Calculations on Sn3SeS2 in P21/c, monoclinic (gap: HSE06, wavelength: 1550, thickness: 500) with r²SCAN with independent particles and HSE06's gap, at long wavelengths yield a static refractive index in the independent-particle approximation of 3.41 and a Δn(ω→0) in the IPA of 0.129. With r²SCAN with independent particles and HSE06's gap, at long wavelengths, we obtain for ThSeS in Pnma, orthorhombic (gap: HSE06, wavelength: 589, thickness: 500) a static refractive index in the independent-particle approximation of 2.97 and a Δn(ω→0) in the IPA of 0.046. With r²SCAN+rVV10 with independent particles and HSE06's gap, at long wavelengths, we obtain for K3PdP2I in P21/m, monoclinic (gap: HSE06, wavelength: 589, thickness: 500) a static refractive index in the independent-particle approximation of 2.38 and a Δn(ω→0) in the IPA of 0.376. With r²SCAN+rVV10 with independent particles and HSE06's gap, at long wavelengths, we obtain for CsLuHf2O6 in Immm, orthorhombic (gap: HSE06, wavelength: 589, thickness: 500) a static refractive index in the independent-particle approximation of 1.81 and a Δn(ω→0) in the IPA of 0.087. With r²SCAN+U with independent particles and r²SCAN+U's gap, at long wavelengths, we obtain for Sr2TaVO6 in C2/m, monoclinic (gap: own, wavelength: 589, thickness: 500) a static refractive index in the independent-particle approximation of 2.30 and a Δn(ω→0) in the IPA of 0.086. With r²SCAN+rVV10 with independent particles and HSE06's gap, at long wavelengths, we obtain for Cs3AgAuI5 in Cc, monoclinic (gap: HSE06, wavelength: 1550, thickness: 500) a static refractive index in the independent-particle approximation of 1.99 and a Δn(ω→0) in the IPA of 0.065. With r²SCAN+rVV10 with independent particles and HSE06's gap, at long wavelengths, we obtain for InGa3Se4 in R3m, rhombohedral (gap: HSE06, wavelength: 589, thickness: 500) a static refractive index in the independent-particle approximation of 2.71 and a Δn(ω→0) in the IPA of 0.006. With r²SCAN with independent particles and r²SCAN's gap, at long wavelengths, we obtain for BaInAsO in Cmc21, orthorhombic (gap: own, wavelength: 589, thickness: 500) a static refractive index in the independent-particle approximation of 2.68 and a Δn(ω→0) in the IPA of 0.531. With r²SCAN+rVV10 with independent particles and HSE06's gap, at long wavelengths, we obtain for LiCuO2 in P21/c (gap: HSE06, wavelength: 589, thickness: 500) a static refractive index in the independent-particle approximation of 2.93 and a Δn(ω→0) in the IPA of 0.379. Calculations on lithium hexafluoroniobate in Fm-3m, cubic (gap: own, wavelength: 589, thickness: 500) with r²SCAN with independent particles and r²SCAN's gap, at long wavelengths yield a static refractive index in the independent-particle approximation of 1.54 and a Δn(ω→0) in the IPA of 0.000. With r²SCAN+rVV10 with independent particles and HSE06's gap, at long wavelengths, we obtain for ZrSnS3 in Pnma, orthorhombic (gap: HSE06, wavelength: 589, thickness: 500) a static refractive index in the independent-particle approximation of 2.96 and a Δn(ω→0) in the IPA of 0.058. Calculations on sodium tantalate in R-3, rhombohedral (gap: HSE06, wavelength: 589, thickness: 500) with r²SCAN with independent particles and HSE06's gap, at long wavelengths yield a static refractive index in the independent-particle approximation of 1.89 and a Δn(ω→0) in the IPA of 0.136. With r²SCAN with independent particles and HSE06's gap, at long wavelengths, we obtain for Na4SrP2 in R-3m, rhombohedral (gap: HSE06, wavelength: 589, thickness: 500) a static refractive index in the independent-particle approximation of 2.59 and a Δn(ω→0) in the IPA of 0.108. With r²SCAN+rVV10 with independent particles and HSE06's gap, at long wavelengths, we obtain for AsTeI in P3m1, trigonal (gap: HSE06, wavelength: 589, thickness: 500) a static refractive index in the independent-particle approximation of 3.99 and a Δn(ω→0) in the IPA of 0.484. With r²SCAN with independent particles and HSE06's gap, at long wavelengths, we obtain for Rb2WNF5 in I4mm (gap: HSE06, wavelength: 589, thickness: 500) a static refractive index in the independent-particle approximation of 1.56 and a Δn(ω→0) in the IPA of 0.179. With r²SCAN with independent particles and HSE06's gap, at long wavelengths, we obtain for OsAl2 in I4/mmm (gap: HSE06, wavelength: 589, thickness: 500) a static refractive index in the independent-particle approximation of 3.70 and a Δn(ω→0) in the IPA of 0.129. Calculations on IrVO4 in P21, monoclinic (gap: HSE06, wavelength: 589, thickness: 500) with r²SCAN+rVV10 with independent particles and HSE06's gap, at long wavelengths yield a static refractive index in the independent-particle approximation of 3.56 and a Δn(ω→0) in the IPA of 0.571. Calculations on GaAlSiO5 in P-1, triclinic (gap: G0W0, wavelength: 589, thickness: 500) with r²SCAN with independent particles and G0W0's gap, at long wavelengths yield a static refractive index in the independent-particle approximation of 1.68 and a Δn(ω→0) in the IPA of 0.025. With r²SCAN+rVV10 with independent particles and HSE06's gap, at long wavelengths, we obtain for TeOF2 in P41, tetragonal (gap: HSE06, wavelength: 589, thickness: 500) a static refractive index in the independent-particle approximation of 1.82 and a Δn(ω→0) in the IPA of 0.012. Calculations on RuOsGe3 in Pbcn, orthorhombic (gap: HSE06, wavelength: 589, thickness: 500) with r²SCAN+rVV10 with independent particles and HSE06's gap, at long wavelengths yield a static refractive index in the independent-particle approximation of 4.43 and a Δn(ω→0) in the IPA of 0.209. With r²SCAN+rVV10 with independent particles and HSE06's gap, at long wavelengths, we obtain for AcAlF6 in R-3m (gap: HSE06, wavelength: 150, thickness: 500) a static refractive index in the independent-particle approximation of 1.53 and a Δn(ω→0) in the IPA of 0.019.